Computed values

DFT-r2SCAN run on Rh2MnCr (#123) finished: volume of the unit cell = 54.48 Å³, number of atoms in the cell = 4
SevenNet-0 (machine-learned potential) run on OsCdBr6 (#148) finished: cell volume V (hexagonal axes, 24 atoms) = 722.4 Å³
DFT-r2SCAN run on Ir4BaGe4 (#87) finished: conventional cell volume (18 atoms) = 344.0 Å³
DFT-HSE06 run on ZnIrCu2 (#123) finished: unit cell volume = 51.38 Å³, number of formula units Z = 1
DFT-PBEsol run on AgAl (Pnma) finished: volume of the unit cell = 134.3 Å³, number of formula units Z = 4
DFT-r2SCAN run on Mo2N3 (#193) finished: unit cell volume (Z = 4) = 220.2 Å³
PET-OMat-S (machine-learned potential) run on PbSrTi2O6 (P4mm) finished: cell volume (10 atoms) = 126.7 Å³
DFT-r2SCAN run on YSc2InC (P4/mmm) finished: unit cell volume = 102.3 Å³, number of atoms in the cell = 5, volume per atom = 20.46 Å³
rVV10 run on Te5Se3O18 (#146) finished: volume of the conventional unit cell (hexagonal axes, Z = 3) = 1090 Å³, volume per atom = 13.97 Å³
MACE-MPA-0 (machine-learned potential) run on GaBSbAs (#25) (remark: doubtful: it relaxed to a cell whose proportions differ from the given one's by over 8%) finished: cell volume V (Z = 1) = 81.84 Å³, volume per atom = 20.46 Å³
MACE-MPA-0+D3(BJ) (machine-learned potential) run on AlInTe3 (#12) finished: unit cell volume (20 atoms) = 635.1 Å³
DFT-PBEsol run on GaLiC (#216) finished: cell volume = 120.0 Å³, number of formula units Z = 4, volume per atom = 10.00 Å³
DFT-r2SCAN run on Ca4MgTe4S (Immm) finished: cell volume V = 592.2 Å³, number of formula units Z = 2
PET-OMat-S (machine-learned potential) run on Hg3MgS2TeSe (#6) finished: unit cell volume = 234.3 Å³, number of formula units Z = 1
r2SCAN+rVV10 run on AlPtMnNb (#216) finished: unit-cell volume = 245.7 Å³, number of atoms in the cell = 16, volume per atom = 15.36 Å³
DFT-r2SCAN run on Zr3C (#156) finished: unit cell volume (Z = 20) = 1519 Å³